Calculated properties

| Crystal | Symmetry | Functional | Minimum plasma frequency over all directions [eV] | max. eigenvalue of the ωp tensor [eV] | a-axis plasma energy ħω_p [eV] | b-axis plasma frequency [eV] | Plasma energy along the c direction [eV] | rms group velocity of electrons at the Fermi energy [10⁵ m/s] |
|---|---|---|---|---|---|---|---|---|
| Mg2Ti3N5 | R-3m | r2SCAN | 0.48 | 3.55 | 3.55 | 3.55 | 0.48 | 4.57 |
| LaHg2 | P6/mmm | r2SCAN | 4.13 | 5.83 | 4.13 | 4.13 | 5.83 | 5.74 |
| Sr3LaTi4N8 | Pmm2 | r2SCAN | 1.29 | 2.34 | 2.34 | 1.29 | 1.30 | 2.79 |